DFT results

At the PBEsol level, ordered Sn$_{0.5}$Ge$_{0.4}$Si$_{0.1}$ (space group Imm2, #44) shows a density of electronic states g(E) within roughly 0.2 eV on either side of the Fermi level of 0.095 states/eV per atom.
According to SCAN+rVV10, W$_{2}$B (space group I4/mcm, #140) has a density of electronic states g(E) within roughly 0.2 eV on either side of the Fermi level of 0.518 states/eV per atom.
According to r2SCAN, WTaAl$_{2}$ (space group Cmmm, #65) has a density of electronic states g(E) within roughly 0.2 eV on either side of the Fermi level of 0.564 states/eV per atom and an avg. Fermi velocity v$_{F}$ of 5.817 10⁵ m/s.
At the LDA (VWN) level, PdAg$_{3}$ (space group P6$_{3}$/mmc, #194) shows a density of electronic states g(E) within roughly 0.2 eV on either side of the Fermi level of 0.288 states/eV per atom.
At the PBEsol level, MgCoNi2C (space group P4/mmm) shows a density of electronic states g(E) within roughly 0.2 eV on either side of the Fermi level of 0.695 states/eV per atom, an arithmetic mean of the Voigt and Reuss shear moduli of 91.67 GPa, a Hill-averaged Young's modulus of 238.9 GPa, a stiffness matrix element C11 of 358.7 GPa, a stiffness matrix element C12 of 120.0 GPa and a stiffness matrix element C13 of 107.7 GPa.
At the HSE06 level, Yb$_{3}$Co(100) surface (space group Pnma, #62) (film thickness 7.1 Å) shows a density of electronic states g(E) within roughly 0.2 eV on either side of the Fermi level of 0.585 states/eV per atom.
According to HSE06, the (110) surface of MgAu2Bi (space group P4/mmm) (7.3 Å film) has a density of electronic states g(E) within roughly 0.2 eV on either side of the Fermi level of 0.348 states/eV per atom.
According to mBEEF, Nb$_{2}$Fe$_{3}$Ni (space group R$\bar{3}$m, #166) (parallel spin configuration) has a density of electronic states g(E) within roughly 0.2 eV on either side of the Fermi level of 0.722 states/eV per atom, a spin polarization near the Fermi level of -14.71 % and a maximum local spin moment of 1.787 μ_B.
At the PBEsol level, YGa (space group Cmcm) (+2% uniaxial strain along [100], other dimensions held) shows a density of electronic states g(E) within roughly 0.2 eV on either side of the Fermi level of 0.834 states/eV per atom, an avg. Fermi velocity v$_{F}$ of 3.013 10⁵ m/s, an E$_{strain}$ of 3.137 meV per atom and a uniaxial stress (+ tensile, − compressive) of 2.178 GPa.
At the PBEsol level, Lu$_{2}$Mo$_{2}$C$_{3}$ (space group C2/m, #12) shows a density of electronic states g(E) within roughly 0.2 eV on either side of the Fermi level of 0.298 states/eV per atom.
At the r2SCAN level, Pt$_{3}$Te$_{2}$ (space group R32, #155) (under biaxial strain of -1.5% in the (11$\bar{2}$0) plane) shows a density of electronic states g(E) within roughly 0.2 eV on either side of the Fermi level of 0.294 states/eV per atom, an E$_{strain}$ of 5.111 meV per atom and an average of the two in-plane principal stresses (tension taken as positive) of -2.597 GPa.
According to PBEsol, Cu$_{5}$In$_{4}$ (space group I4/mmm, #139) has a density of electronic states g(E) within roughly 0.2 eV on either side of the Fermi level of 0.351 states/eV per atom.
According to HSE06, Ti$_{3}$Al(100) surface (space group I4/mmm, #139) (film thickness 5.9 Å) has a density of electronic states g(E) within roughly 0.2 eV on either side of the Fermi level of 0.648 states/eV per atom.
According to HSE06, PdTiNi$_{2}$Ge$_{2}$ (space group P$\bar{6}$m2, #187) (constrained to the PdCoNi$_{2}$Ge$_{2}$ lattice) has a density of electronic states g(E) within roughly 0.2 eV on either side of the Fermi level of 0.387 states/eV per atom.
At the PBEsol level, ordered Ba$_{0.5}$Sr$_{0.5}$Zn (space group R3m, #160) shows a density of electronic states g(E) within roughly 0.2 eV on either side of the Fermi level of 0.872 states/eV per atom, an avg. Fermi velocity v$_{F}$ of 2.684 10⁵ m/s, an arithmetic mean of the Voigt and Reuss shear moduli of 7.76 GPa, a Hill-averaged Young's modulus of 20.19 GPa, a stiffness matrix element C11 of 40.61 GPa and a stiffness matrix element C12 of 13.93 GPa.
At the WC level, ScIr2Ga (space group Fm-3m) (-2% biaxial strain in the (110) plane) shows a density of electronic states g(E) within roughly 0.2 eV on either side of the Fermi level of 0.114 states/eV per atom.